First-principles data

- Sr2LaRuO6 (C2/m): r²SCAN paramagnetic Curie temperature θp -155 K
- MnScInTe3 (P21/m): r²SCAN paramagnetic Curie temperature θp -857 K
- SrPbMn2Cl8 (I-4m2): r²SCAN+U+rVV10 paramagnetic Curie temperature θp -6.8 K
- iron mononitride (FeN) (F-43m): r²SCAN (remark: With all its spins parallel, the crystal lies 261 meV per spin above this order in r2SCAN, which is far less than in the model. So its spins don't follow the model, and none of these values can be relied on) paramagnetic Curie temperature θp -3610 K
- Y3RuO7 (C2221): r²SCAN paramagnetic Curie temperature θp -80 K
- CoGe13Si17P (P1): r²SCAN paramagnetic Curie temperature θp -91 K
- Cs3KRu2O8 (P-3m1): r²SCAN paramagnetic Curie temperature θp -17 K
- AgSb2O6 (C2/m): r²SCAN paramagnetic Curie temperature θp -125 K
- TlNiIrCl6 (P312): r²SCAN+U+rVV10 paramagnetic Curie temperature θp -2.1 K
- Y2RuSi2 (C2/m): r²SCAN paramagnetic Curie temperature θp 80 K
- Na3Mo(PO4)2 (P-3m1): r²SCAN+U paramagnetic Curie temperature θp -78 K
- Li3Co3(PO4)4 (P1): r²SCAN+U paramagnetic Curie temperature θp -61 K
- BaSr2NbO5 (Immm): r²SCAN paramagnetic Curie temperature θp 452 K
- Hf2Cr3Ir (P63/mmc): r²SCAN paramagnetic Curie temperature θp -1220 K
- Ra2MnTaO6 (I4/mmm): r²SCAN+U paramagnetic Curie temperature θp -43 K
- LiFeBr4 (I-4): r²SCAN+U+rVV10 paramagnetic Curie temperature θp -29 K
- MnAsO4·H2O (C2/c): r²SCAN+U paramagnetic Curie temperature θp -11 K
- GdHICl (P63mc): r²SCAN+rVV10 paramagnetic Curie temperature θp -17 K